Computed values

formula; space group; method; result
Cu2ScAlO4; P2/m; GGA-PBEsol; cell volume (8 atoms) 90.04 Å³
zinc-blende GaP; F-43m; r²SCAN; "unit cell volume 161.9 Å³; number of atoms in the cell 8"
AuTa2Se6; C2/m; r2SCAN+rVV10; volume of the unit cell (18 atoms) 409.9 Å³
Nb4Mo8IrRh3; Cm; GGA-PBEsol; "unit cell volume 496.8 Å³; number of atoms in the cell 32"
Mg2HgZn5S8; P3m1; GGA-PBEsol; "unit-cell volume 331.5 Å³; number of formula units Z 1"
Y4NO3; Pm-3m; HSE; "cell volume V 110.5 Å³; number of atoms in the cell 8"
Mn2Co3Ir; P3m1; r²SCAN; "unit cell volume 74.76 Å³; number of atoms in the cell 6; volume per atom 12.46 Å³"
Al5BiP4; Pna21; r2SCAN+rVV10; "volume of the unit cell 889.6 Å³; number of formula units Z 4"
Cr4AlB4; Immm; GGA-PBE; "cell volume V 161.5 Å³; number of formula units Z 2; volume per atom 8.970 Å³"
chalcopyrite cadmium silicon arsenide; I-42d; r²SCAN; "cell volume (Z = 4) 382.6 Å³; volume per atom 23.91 Å³"
Pb2IrBiO6; R-3; SevenNet-l3i5 (machine-learned potential); volume of the conventional unit cell (hexagonal axes, 30 atoms) 447.4 Å³
Bi4As2S3; P-3m1; HSE06+D3; "unit cell volume 237.3 Å³; number of formula units Z 1"
AlAsSSe3; P1; r²SCAN; "unit cell volume 162.8 Å³; number of atoms in the cell 6"
Ca2IrAgC; P4/mmm; SOGGA; "unit cell volume (5 atoms) 97.52 Å³; volume per atom 19.50 Å³"
AuCd2Ga; R3m; GGA-PBEsol; "cell volume V (hexagonal axes) 253.3 Å³; number of atoms in the cell 12"
HfMoB4; P6/mmm; LDA; "volume of the conventional unit cell 53.62 Å³; number of formula units Z 1"
LaCuBi2; P4/nmm; r²SCAN; "cell volume V 214.9 Å³; number of atoms in the cell 8"
PdAl; P213; HISS+SOC; "unit-cell volume (Z = 4) 114.3 Å³; volume per atom 14.29 Å³"
2H-ScCuO2; P63/mmc; GGA-PBEsol; "volume of the unit cell 100.9 Å³; number of formula units Z 2"
Sc3ZnC; Pm-3m; r²SCAN; volume of the unit cell (Z = 1) 90.95 Å³
AcRhRuO6; P312; r²SCAN; "unit cell volume 125.5 Å³; number of atoms in the cell 9"
Sr2Al3O6F; P-1; r²SCAN; volume of the conventional unit cell (48 atoms) 659.5 Å³
Na2PdBr6; R-3; PET-MAD-S 1.6+D3(BJ) (machine-learned potential); "volume of the conventional unit cell (hexagonal axes) 723.8 Å³; number of formula units Z 3"
Hf3Zr; Pmm2; PET-OMat-S (machine-learned potential); "unit-cell volume 90.57 Å³; number of atoms in the cell 4"